{"formula": "NbSe2Cl2", "sg": "P-1", "xc": "r2SCAN+rVV10 and r2SCAN", "hole Fröhlich coupling constant": 1.28, "Eb (hole polaron) [meV]": 40, "polaron-renormalized hole effective mass [m_e]": 3.4, "mean energy of the longitudinal polar phonons [meV]": 31}
{"formula": "MgAu2(SO4)4", "sg": "Fdd2", "xc": "DFT-r2SCAN", "hole Fröhlich coupling constant": 6.29, "mean energy of the longitudinal polar phonons [meV]": 64}
{"formula": "calcium magnesium oxide", "sg": "Pmmn", "xc": "DFT-r2SCAN", "hole Fröhlich coupling constant": 4.68, "Eb (hole polaron) [meV]": 324, "mean energy of the longitudinal polar phonons [meV]": 64}
{"formula": "ordered GeSe0.25S0.75", "sg": "P-1", "xc": "r2SCAN+rVV10 and r2SCAN", "hole Fröhlich coupling constant": 0.773, "Eb (hole polaron) [meV]": 26, "polaron-renormalized hole effective mass [m_e]": 1.2, "mean energy of the longitudinal polar phonons [meV]": 33}
{"formula": "ordered Hf0.5Zr0.5O2", "sg": "P2_1/c", "xc": "DFT-r2SCAN", "hole Fröhlich coupling constant": 3.44, "Eb (hole polaron) [meV]": 299, "polaron-renormalized hole effective mass [m_e]": 4.2, "mean energy of the longitudinal polar phonons [meV]": 83}
{"formula": "fergusonite terbium tantalate", "xc": "DFT-r2SCAN", "hole Fröhlich coupling constant": 3.97, "Eb (hole polaron) [meV]": 282, "mean energy of the longitudinal polar phonons [meV]": 67}
{"formula": "WCa2BaN4", "sg": "Pmn2_1", "xc": "DFT-r2SCAN", "hole Fröhlich coupling constant": 3.29, "Eb (hole polaron) [meV]": 183, "mean energy of the longitudinal polar phonons [meV]": 53}
{"formula": "zinc selenite", "sg": "Pnma", "xc": "DFT-r2SCAN", "hole Fröhlich coupling constant": 4.62, "Eb (hole polaron) [meV]": 246, "polaron-renormalized hole effective mass [m_e]": 8.5, "mean energy of the longitudinal polar phonons [meV]": 50}